Calculated properties

rhombohedral InAl3O6 (space group No. 148) was studied in SevenNet-l3i5 (machine-learned potential), where its volume of the unit cell (hexagonal axes) equals 311.1 Å³ and its number of formula units Z equals 3.

Within r2SCAN meta-GGA, Si2BP (space group I-42d) is found to have a unit cell volume of 242.9 Å³ and a number of formula units Z of 4.

AgGa3As2S2 (space group Pmc21) was studied in HSE06 hybrid DFT, where its unit-cell volume equals 359.4 Å³, its number of formula units Z equals 2 and its volume per atom equals 22.46 Å³.

trigonal GaB2As3 (space group No. 156) was studied in r2SCAN meta-GGA, where its cell volume V (6 atoms) equals 99.22 Å³.

triclinic Cu7O8 (space group No. 2) was studied in r²SCAN+rVV10, where its volume of the conventional unit cell equals 159.1 Å³ and its number of atoms in the cell equals 15.

Within r2SCAN meta-GGA, tetragonal TiGa2Al (space group No. 119) is found to have a conventional cell volume of 123.6 Å³, a number of formula units Z of 2 and a volume per atom of 15.46 Å³.

Within HSE06 hybrid DFT, Mn2FeCo3Si6 (space group C2/m) is found to have a volume of the unit cell of 243.1 Å³, a number of formula units Z of 2 and a volume per atom of 10.13 Å³.

monoclinic Ga4PAs2Sb (space group No. 6) was studied in PET-OMat-S (machine-learned potential), where its unit-cell volume equals 196.6 Å³, its number of formula units Z equals 1 and its volume per atom equals 24.57 Å³.

Within DFT (PBEsol), YSc2N3 (space group Immm) is found to have a cell volume of 146.8 Å³, a number of atoms in the cell of 12 and a volume per atom of 12.23 Å³.

rhombohedral Rb2K3InPb8 (space group No. 166) was studied in r2SCAN meta-GGA, where its unit cell volume (hexagonal axes, 42 atoms) equals 1643 Å³ and its volume per atom equals 39.13 Å³.

Within HSE06 hybrid DFT, RbKZrCl6 (space group I-4) is found to have a unit-cell volume of 556.5 Å³, a number of atoms in the cell of 18 and a volume per atom of 30.92 Å³.

tetragonal MgSnO2 (space group No. 129) was studied in PBE+D3(BJ), where its unit-cell volume (8 atoms) equals 115.6 Å³.

Within PET-OMat-S+D3(BJ) (machine-learned potential), orthorhombic CuIn5S4Se4 (space group No. 35) is found to have a unit-cell volume of 722.4 Å³ and a number of atoms in the cell of 28.

orthorhombic RuPt5 (space group No. 65) was studied in DFT (PBEsol), where its unit cell volume equals 176.9 Å³ and its number of atoms in the cell equals 12.

Within rSCAN, monoclinic Hf2SnO6 (space group No. 5) is found to have a cell volume V of 414.1 Å³, a number of formula units Z of 2 and a volume per atom of 23.00 Å³.

Within r2SCAN meta-GGA, tetragonal Pt2PdCu3 (space group No. 123) is found to have a unit cell volume of 80.39 Å³ and a number of formula units Z of 1.

orthorhombic Sc3OsC4 (space group No. 71) was studied in r2SCAN meta-GGA, where its unit cell volume (Z = 2) equals 184.5 Å³ and its volume per atom equals 11.53 Å³.

Within r2SCAN meta-GGA, tetragonal Zr4Si3Sb5 (space group No. 115) is found to have a volume of the unit cell of 255.7 Å³, a number of atoms in the cell of 12 and a volume per atom of 21.31 Å³.

Within DFT (PBE), tetragonal Sr3VMoO7 (space group No. 107) is found to have a conventional cell volume (24 atoms) of 317.6 Å³.

SnSi31O64 (space group C2) was studied in r2SCAN meta-GGA, where its unit-cell volume (Z = 2) equals 2784 Å³.

monoclinic CsBa2SnS4Cl (space group No. 14) was studied in r²SCAN+rVV10, where its unit cell volume (Z = 4) equals 1104 Å³ and its volume per atom equals 30.68 Å³.

Within r2SCAN meta-GGA, tetragonal Ti3Au2Al (space group No. 123) is found to have a unit cell volume (6 atoms) of 100.0 Å³.

Within HSE06 hybrid DFT, LBO (LiB3O5) (space group No. 33) is found to have a unit cell volume of 321.5 Å³ and a number of atoms in the cell of 36.

Within r2SCAN meta-GGA, tetragonal Ca2Pt3CuAl4 (space group No. 115) is found to have a volume of the unit cell (10 atoms) of 185.1 Å³ and a volume per atom of 18.51 Å³.